| compound | symmetry | functional | interlayer sliding barrier (at the harder gap if there are two) [meV/Å²] |
|---|---|---|---|
| silicon monotelluride | P6₃mc, no. 186 | optB86b-vdW | 59.86 |